First-principles data

Crystal & Symmetry & Functional & Remark & Result \\
\hline
orthorhombic sodium manganese nitride (NaMn₂N₃) & Cmc2₁ & r2SCAN & - & unit cell volume 291.8 Å³; number of formula units Z 4 \\
tetragonal europium iridium germanide (EuIr₂Ge₂) & I4/mmm & PBEsol & - & unit cell volume 178.7 Å³; number of atoms in the cell 10 \\
monoclinic Ir₂NiPtCu₆ intermetallic & Pm & PET-OMat-S (machine-learned potential) & - & unit cell volume (10 atoms) 128.5 Å³ \\
cubic LaAgPb intermetallic & F4̄3m & r2SCAN & - & unit cell volume (12 atoms) 350.4 Å³ \\
rhombohedral sodium tantalum nitride (NaTaN₂) & R3̄m & SevenNet-0 (machine-learned potential) & - & unit cell volume (hexagonal axes, Z = 3) 146.7 Å³; volume per atom 12.23 Å³ \\
orthorhombic Li₄AsH & Cmc2₁ & r2SCAN+rVV10 & - & unit cell volume (Z = 4) 305.0 Å³ \\
Nb2ZrTiN4 & P4mm & PBEsol & - & unit cell volume 84.63 Å³; number of formula units Z 1 \\
cubic PuAl₃ & - & PET-OMat-S (machine-learned potential) & - & unit cell volume 77.15 Å³; number of formula units Z 1; volume per atom 19.29 Å³ \\
orthorhombic ZnAlAsS & Pmn2₁ & r2SCAN & - & unit cell volume (8 atoms) 169.5 Å³; volume per atom 21.19 Å³ \\
triclinic lanthanum cobalt nickel oxide (La₂CoNiO₅) & P1̄ & HSE06 & - & unit cell volume (Z = 2) 231.6 Å³ \\
tetragonal SrIr₂In₂ intermetallic & I4/mmm & SevenNet-l3i5 (machine-learned potential) & - & unit cell volume (Z = 2) 232.8 Å³ \\
trigonal lanthanum aluminum oxide (LaAlO₃) & P3m1 & PBE & - & unit cell volume (Z = 1) 68.91 Å³ \\
monoclinic Rb₃NiO₂(O₂)₂ & C2/c & r2SCAN+U & - & unit cell volume (Z = 4) 814.4 Å³ \\
tetragonal Eu₂Zr₂Si₃Sb₅ & P4̄m2 & PBE+U & - & unit cell volume (12 atoms) 295.1 Å³ \\
orthorhombic potassium thallium telluride (K₃TlTe₂) & Ibam & r2SCAN+rVV10 & - & unit cell volume 937.4 Å³; number of atoms in the cell 24; volume per atom 39.06 Å³ \\
monoclinic SbAsSeS₂ & P2₁/c & r2SCAN+D4 & - & unit cell volume (20 atoms) 523.4 Å³ \\
rhombohedral gallium phosphide (GaP) & R3̄m & GFN1-xTB (tight binding) & - & unit cell volume (hexagonal axes) 282.6 Å³; number of atoms in the cell 12; volume per atom 23.55 Å³ \\
trigonal Y₂PTe₂Se & P3̄m1 & PBEsol & - & unit cell volume 148.7 Å³; number of formula units Z 1 \\
hexagonal potassium copper telluride (KCuTe) & P6₃/mmc & PBEsol & - & unit cell volume (Z = 2) 167.8 Å³; volume per atom 27.97 Å³ \\
monoclinic BaMnSO & P2₁/m & PBEsol & doubtful: it relaxed to a cell whose proportions differ from the given one's by over 8% & unit cell volume (Z = 2) 151.7 Å³ \\
hexagonal hafnium sulfide (Hf₂S) & P6₃/mmc & HSE06+D3 & - & unit cell volume 110.0 Å³; number of atoms in the cell 6 \\
tetragonal barium strontium titanium oxide (Ba₃SrTi₄O₁₀) & I4/mmm & MACE-MPA-0 (machine-learned potential) & - & unit cell volume (36 atoms) 530.7 Å³; volume per atom 14.74 Å³ \\
monoclinic FeCo₄Sn intermetallic & C2/m & MACE-MPA-0 (machine-learned potential) & - & unit cell volume (Z = 2) 151.7 Å³ \\
L12 NiPt₃ & Pm3̄m & SevenNet-0 (machine-learned potential) & not the ground state & unit cell volume (4 atoms) 58.25 Å³; volume per atom 14.56 Å³ \\
tetragonal nickel zinc selenide (Ni₅ZnSe) & P4/mmm & PBEsol & - & unit cell volume 82.93 Å³; number of atoms in the cell 7 \\
Ni6TiGe4 & P-6m2 & r2SCAN & - & unit cell volume (Z = 1) 140.2 Å³ \\
ScIrGe & Pnma & r2SCAN & - & unit cell volume (Z = 4) 199.9 Å³ \\
trigonal zinc magnesium nitride (ZnMg₂N₂) & P3̄m1 & r2SCAN & - & unit cell volume 56.13 Å³; number of formula units Z 1; volume per atom 11.23 Å³ \\
Cr8Se13 & P3 & r2SCAN & - & unit cell volume 852.6 Å³; number of formula units Z 2; volume per atom 20.30 Å³ \\
monoclinic In₅Ga₃Te₂Se₄S₂ & Pm & HSE06+D3 & - & unit cell volume 458.3 Å³; number of formula units Z 1; volume per atom 28.65 Å³ \\
Fe2PtNi & Pmmm & PBEsol & - & unit cell volume 48.65 Å³; number of atoms in the cell 4 \\
orthorhombic mercury bromide (HgBr₂) & Pnma & r2SCAN+rVV10 & - & unit cell volume 375.2 Å³; number of atoms in the cell 12 \\